Au3Ca4Pd (space group #25) by r2SCAN => B_0 53 GPa